Computed values

Boltzmann equation in r²SCAN run on monoclinic Cu2GeMgO4 [#12], temperature: 300 finished: κl,avg (300 K, phonon BTE, r2SCAN) = 24.82 W/(m K), lattice thermal conductivity along the least conductive direction at 300 K (r2SCAN) = 15.73 W/(m K), ratio of the largest to the smallest principal lattice thermal conductivity at 300 K calculated with r2SCAN = 2.4, mean relative phonon linewidth at 300 K (r2SCAN) = 1.3 %, Wigner coherence term as a fraction of the total lattice thermal conductivity at 300 K (r2SCAN, Boltzmann transport) = 1.09 %